| compound | space group | method | result |
|---|---|---|---|
| Ti3Sb4O12 | Ccc2 | HSE | volume of the unit cell 1042 Å³; number of atoms in the cell 76; volume per atom 13.71 Å³ |
| AgAu$_2$In | F222, no. 22 | GGA-PBEsol | volume of the unit cell 285.0 Å³; number of atoms in the cell 16 |
| Ge$_5$S$_4$Se | Immm, no. 71 | MACE-MPA-0 (machine-learned potential) | cell volume V (20 atoms) 415.7 Å³ |
| HfNbV2O8 | P2 | GGA-PBEsol | volume of the unit cell 144.9 Å³; number of atoms in the cell 12 |